Simulation summary

| Formula | Space group | Method | Remark | Total magnetic moment per formula unit [μB] |
|---|---|---|---|---|
| W3O7N | Amm2, #38 | r2SCAN | - | 0.00 |
| Mn2PtAl3 | P4/mmm, #123 | PBEsol | another spin order may be lower | 2.90 |
| Ti13Al3H4 | Im-3m, #229 | r2SCAN | - | 0.00 |
| Mn2Rh4NiPd | Cmmm | SCAN+rVV10 | another spin order may be lower | 7.20 |
| ZnSiBi2 | I-42d | r2SCAN+rVV10 | - | 0.00 |
| Ba2CuTcO6 | I4/mmm, #139 | r2SCAN | the magnetic order is undecided | 1.63 |
| Tl2Ag2SiS4 | Ibam, #72 | r2SCAN+rVV10 | - | 0.00 |
| CaNi5N4 | P-1, #2 | r2SCAN | - | 0.00 |
| ThPt2Ge2 | I4/mmm | r2SCAN | - | 0.00 |
| RhCu | Pm-3m, #221 | PBEsol | doubtful: differences from other cells or methods may come from unequal k-meshes, smearings or other settings | 0.49 |
| RuPdPt2 | R-3m, #166 | r2SCAN | - | 0.00 |
| Hf2TaGaC2 | P-3m1, #164 | r2SCAN | - | 0.00 |
| Ti2NiB2 | P4/mbm, #127 | r2SCAN | - | 0.00 |
| IrSbS | Pca21, #29 | r2SCAN+rVV10 | - | 0.00 |
| MnCr2O8 | Pnnm, #58 | r2SCAN+U | - | 0.00 |
| Hg3AsBr3 | P-3m1, #164 | HSE06+D3 | - | 0.00 |